First-principles data

| formula | symmetry | theory | density of states within about 0.2 eV of the Fermi level [states/eV per atom] |
|---|---|---|---|
| Ca$_3$CoC$_4$ | C2/m, No. 12 | vdW-DF-cx | 0.310 |